Simulation summary

compound, symmetry, method, result
cotunnite-type calcium dihydride, Pnma, GGA-PBEsol, volume of the conventional unit cell (Z = 4) 137.1 Å³
Sn2SiGe2, R3m, revTPSS, volume of the conventional unit cell (hexagonal axes) 813.1 Å³; number of formula units Z 6
Pb2Hg2STe3, C2/m, GGA-PBEsol, volume of the conventional unit cell 452.1 Å³; number of formula units Z 2
cesium strontium trifluoride, Im-3, r²SCAN, volume of the conventional unit cell 861.2 Å³; number of formula units Z 8
Ti2AlB6, R-3m, PET-OMAD-S (machine-learned potential), "volume of the conventional unit cell (hexagonal axes, 27 atoms) 226.7 Å³"
tin(IV) oxide, P3221, MACE-MPA-0 (machine-learned potential), volume of the conventional unit cell (Z = 3) 174.2 Å³; volume per atom 19.35 Å³
RbLaCo2Cl8, R-3, r2SCAN+U+rVV10, "volume of the conventional unit cell (hexagonal axes, Z = 3) 990.4 Å³"
GaSb3SeTe5, Pm, rVV10, volume of the conventional unit cell 321.3 Å³; number of formula units Z 1
Ta5W11, Pm, GGA-PBEsol, volume of the conventional unit cell 258.7 Å³; number of formula units Z 1
MgZn7S7Se, P3m1, optB88-vdW, volume of the conventional unit cell 339.2 Å³; number of formula units Z 1
Re5Fe3, Cmmm, MACE-MPA-0 (machine-learned potential), volume of the conventional unit cell 214.0 Å³; number of formula units Z 2
Co2Ni, P-3m1, MACE-MPA-0 (machine-learned potential), volume of the conventional unit cell (Z = 1) 32.83 Å³